Calculated properties

RbNi2Al9 (P6/mmm) / r2SCAN meta-GGA / magnetic moment 0.00 μB per formula unit
Fe6IrGe (R-3m) / r2SCAN meta-GGA / magnetic moment 17.40 μB per formula unit
Pa2FeSi3 (Imm2) / r2SCAN meta-GGA / magnetic moment 0.00 μB per formula unit
V5Ga2Si (I4/mcm, #140) / r2SCAN meta-GGA / magnetic moment 0.00 μB per formula unit
Cd2PCl (I-42d) / HSE06+D3 / magnetic moment 0.00 μB per formula unit
MnPt3Si (P4/nmm) / r2SCAN meta-GGA / magnetic moment 0.00 μB per formula unit
LaPtAlO (P4/nmm) / GGA-PBE / magnetic moment 0.00 μB per formula unit
Ba3SeO6 (R-3, #148) / HSE06 hybrid DFT / magnetic moment 0.00 μB per formula unit
Cs2OsBrCl5 (I4mm, #107) / r²SCAN+rVV10 / magnetic moment 0.00 μB per formula unit
AlB2-type MnB2 (P6/mmm, #191) / SCAN (remark: in its own antiferromagnetic order) / magnetic moment 0.00 μB per formula unit
Sr2CuO3 (Immm, #71) / r²SCAN+U / magnetic moment 0.00 μB per formula unit
LiVP3O10H (C2, #5) / HSEsol (remark: another spin order may be lower) / magnetic moment 2.00 μB per formula unit
Co3Ni3Cu (R-3m, #166) / r2SCAN meta-GGA (remark: the magnetic order is undecided) / magnetic moment 7.59 μB per formula unit
Sc12Pt6In (Im-3) / r2SCAN meta-GGA / magnetic moment 1.37 μB per formula unit
In4GaAs5 (R3m, #160) / r²SCAN+rVV10 / magnetic moment 0.00 μB per formula unit
Bi6NbO12 (R-3, #148) / r2SCAN meta-GGA / magnetic moment 0.00 μB per formula unit
RhZn7 (Fm-3m, #225) / r2SCAN meta-GGA / magnetic moment 0.00 μB per formula unit
Ti5Si4 (P41212) / r2SCAN meta-GGA / magnetic moment 0.00 μB per formula unit
CoIrPt8 (P4/m, #83) / HSE06 hybrid DFT (remark: another spin order may be lower) / magnetic moment 5.72 μB per formula unit
H2MnO2 (C2/m, #12) / vdW-DF-C09 / magnetic moment 0.00 μB per formula unit
Np4O4IBr3 (I4mm) / PBEsol+SOC (remark: another spin order may be lower) / magnetic moment 14.66 μB per formula unit
Sc2TaMn2 (Cmmm, #65) / BEEF-vdW (remark: another spin order may be lower) / magnetic moment 1.23 μB per formula unit
Li3BiTe3 (R-3, #148) / r²SCAN+rVV10 / magnetic moment 0.00 μB per formula unit
BaPtGeH (P3m1) / r2SCAN meta-GGA / magnetic moment 0.26 μB per formula unit
ScFeGe (P-62m) / r2SCAN meta-GGA / magnetic moment 0.00 μB per formula unit
CsTi6O6N3 (P-31m, #162) / r2SCAN meta-GGA / magnetic moment 0.00 μB per formula unit
CaNi4O6 (Cmcm, #63) / r²SCAN+U / magnetic moment 6.00 μB per formula unit
Ru3ZnSi2 (P4/mmm, #123) / r2SCAN meta-GGA / magnetic moment 0.00 μB per formula unit
Eu2ZrTiO6 (P4/mmm, #123) / GGA-PBEsol (remark: another spin order may be lower) / magnetic moment 13.77 μB per formula unit
SrSmGaO4 (Pna2_1, #33) / rev-vdW-DF2 (remark: 4f moments left out) / magnetic moment 0.00 μB per formula unit
KCd6(P3O10)(P2O7)2 (P2_1/m, #11) / r2SCAN meta-GGA / magnetic moment 0.00 μB per formula unit
TaIBr4 (C2/m, #12) / r²SCAN+D4 / magnetic moment 0.00 μB per formula unit